## Zn2Cd2TeS3 (C2)
r2SCAN+rVV10 results
unit cell volume: 384.5 Å³
number of formula units Z: 2
volume per atom: 24.03 Å³

## La2NiZnB (P4/mmm)
DFT-r2SCAN results
unit cell volume (5 atoms): 112.2 Å³